Simulation summary

Formula, Symmetry, Theory, Formation energy from the elements [eV per atom]
Sc12Ni6Ga, Im-3, r²SCAN, -0.38